DFT (r2SCAN) predicts that BiIn<sub>2</sub>FeO<sub>6</sub> [R3] (remark: not the ground state) has a cell volume V (hexagonal axes, Z = 3) of 387.9 Å³.
DFT-PBE gives La<sub>2</sub>Fe<sub>2</sub>Cd [Pbam] a volume of the conventional unit cell (20 atoms) of 473.6 Å³ and a volume per atom of 23.68 Å³.
r²SCAN+rVV10 gives Pb<sub>2</sub>La<sub>4</sub>I<sub>3</sub> [P-3m1] a volume of the conventional unit cell of 344.5 Å³ and a number of formula units Z of 1.
r²SCAN+rVV10 predicts that NbTeI [Cm] has a volume of the conventional unit cell (18 atoms) of 532.8 Å³.
SevenNet-l3i5 (machine-learned potential) gives HgZn2SSe2 [I-4m2] a conventional cell volume (Z = 2) of 295.8 Å³.
DFT (r2SCAN) gives BaPtGe [P213] a unit cell volume of 313.1 Å³ and a number of formula units Z of 4.
r²SCAN+U+rVV10 predicts that Fe<sub>3</sub>NBr<sub>4</sub> [P1] has a volume of the conventional unit cell (16 atoms) of 365.8 Å³ and a volume per atom of 22.86 Å³.
DFT-PBEsol predicts that SrPtAgGe<sub>2</sub> [F222] has a conventional cell volume of 402.2 Å³ and a number of formula units Z of 4.
PET-MAD-S 1.6 (machine-learned potential) gives NbMoPd<sub>4</sub> [Pmmm] a unit-cell volume of 91.30 Å³, a number of formula units Z of 1 and a volume per atom of 15.22 Å³.
r²SCAN+U+rVV10 gives AcMn2I8 [C2/m] a unit cell volume (Z = 2) of 1023 Å³ and a volume per atom of 46.48 Å³.
rev-vdW-DF2 gives YHfPt<sub>2</sub> [P4/mmm] a unit-cell volume (4 atoms) of 78.60 Å³ and a volume per atom of 19.65 Å³.
DFT-PBE gives NaBiO<sub>2</sub> [P6<sub>3</sub>/mmc] a volume of the conventional unit cell of 155.8 Å³ and a number of atoms in the cell of 8.